With GGA-PBEsol, we obtain for CeAg2Ga (Fm-3m) (remark: without LO-TO splitting) a top zone-centre optical mode of 145 1/cm.

Calculations on MnEuSbF (Pmmn, #59) (at 4.5 GPa) with r²SCAN (remark: without LO-TO splitting) yield a top zone-centre optical mode of 283 1/cm.